First-principles data

β-Ge3N4 [P63/m], Zn substituting for Ge, 1 in 18; r2SCAN; total spin magnetic moment of the cell: 2 μB; max. atomic spin moment ms: 0.592 μB
HfPd₂Zn₂ [C2/c]; r2SCAN; abs. cross section per particle volume (small sphere in water, 400–700 nm): 15 μm²/μm³; abs. cross section per particle volume (small sphere in water, 700–1350 nm): 4.7 μm²/μm³
a-HfO₂-SiO₂-Al₂O₃ (molar ratio 59.9:27.1:13); r2SCAN+rVV10 (remark: a learned potential made the glass); volumetric mass density: 6.42 g/cm^3
Zr₂AgZn [P4/mmm]; r2SCAN; plasma frequency ωp: 4.78 eV; √⟨v_F²⟩: 4.63 ×10⁵ m/s; product of electrical resistivity ρ and carrier mean free path λ: 10.9 ×10⁻¹⁶ Ω m²; minimum unscreened plasma frequency: 4.06 eV; largest principal value of ωp: 5.10 eV; ρλ along the most favorable axis: 9.36 ×10⁻¹⁶ Ω m²
a-Se₃₇S₃₅Ge₂₈; r2SCAN+rVV10 (remark: a learned potential made the glass); cv (harmonic, 500 K): 0.396 J g⁻¹ K⁻¹; cv (harmonic, 600 K): 0.400 J g⁻¹ K⁻¹
NiAs-type VP [P63/mmc]; r2SCAN; shear modulus: 111 GPa; Young's modulus: 255 GPa; ν: 0.15; crystal density: 4.86 g/cm^3; bulk modulus −V(∂P/∂V): 114 GPa; universal anisotropy index A^U: 1.2 [expt.: density = 4.7 g/cm³ (NiAs type, 298 K)]
ordered BeGe₀.₅Si₀.₅P₂ [I4̄], Al-for-Si substitution, growth conditions giving the lowest defect formation energy; r2SCAN with HSE06 band edges; ΔEf(q = 0) with the Fermi energy at the VBM: 1.12 eV; ΔEf(q = -1) with the Fermi energy at the VBM: 1.19 eV
HfTiMoRh [F4̄3m]; r2SCAN; dNN(Hf–Mo): 2.76 Å; dNN(Hf–Rh): 2.76 Å; dNN(Ti–Mo): 2.76 Å